{"formula": "La6Sn2BiSe3", "sg": "C2/m", "xc": "r2SCAN+rVV10", "energy above hull (E_hull) [meV/atom]": 27, "energy of cohesion [eV/atom]": 5.23, "density of states at the Fermi energy [per eV per atom]": 0.26, "band value of the electronic specific heat coefficient [mJ/(mol K²)]": 7.3, "crystal density [g/cm³]": 6.54, "spin-orbit-corrected formation energy per atom [eV/atom]": -1.653}
{"formula": "Ba1 O16 V8", "sg": "P-1", "xc": "r²SCAN", "energy above hull (E_hull) [meV/atom]": 0.0, "energy of cohesion [eV/atom]": 6.15, "density of states at the Fermi energy [per eV per atom]": 0.25, "band value of the electronic specific heat coefficient [mJ/(mol K²)]": 15.0, "crystal density [g/cm³]": 4.65}